Calculated properties

Y5MgRu4 (P4/mmm); r²SCAN; colour CIELAB (L*): 74; colour CIELAB (a*): 4; colour CIELAB (b*): 6; colour CIELAB (C*): 7
La1 N1 P1 Ru2 (Cmcm); r²SCAN; colour CIELAB (L*): 78; colour CIELAB (a*): 0.00; colour CIELAB (b*): 6; colour CIELAB (C*): 6
B4 Mn3 (Immm); r²SCAN; colour CIELAB (L*): 77; colour CIELAB (a*): -1; colour CIELAB (b*): 3; colour CIELAB (C*): 3
Ag2 Ba4 O1 (I4/mmm); r²SCAN; colour CIELAB (L*): 62; colour CIELAB (a*): 25; colour CIELAB (b*): -4; colour CIELAB (C*): 25
PtAg6Au (P4/mmm); r²SCAN; colour CIELAB (L*): 86; colour CIELAB (a*): 2; colour CIELAB (b*): 11; colour CIELAB (C*): 11
Er2 Ni2 Sn1 (P4/mbm); r²SCAN; colour CIELAB (L*): 79; colour CIELAB (a*): 2; colour CIELAB (b*): 3; colour CIELAB (C*): 3
B20 rhenium monosilicide; r²SCAN; colour CIELAB (L*): 73; colour CIELAB (a*): -2; colour CIELAB (C*): 2
C1 Eu2 N2 O2 (P-3m1); r²SCAN; colour CIELAB (L*): 40; colour CIELAB (a*): -3; colour CIELAB (b*): -4; colour CIELAB (C*): 4
N1 Ta1 Ti1 (Pnma); r²SCAN; colour CIELAB (L*): 78; colour CIELAB (a*): -1; colour CIELAB (b*): 3; colour CIELAB (C*): 3
Cu1 Ga3 Ni4 Y2 (P-4m2); r²SCAN; colour CIELAB (L*): 80; colour CIELAB (a*): 0.00; colour CIELAB (b*): 1; colour CIELAB (C*): 1
YRuB (P-6m2); r²SCAN; colour CIELAB (L*): 77; colour CIELAB (a*): 5; colour CIELAB (b*): -4; colour CIELAB (C*): 7
Cr2 Ni9 Ti1 (P4/mmm); r²SCAN; colour CIELAB (L*): 85; colour CIELAB (a*): -1; colour CIELAB (b*): 1; colour CIELAB (C*): 1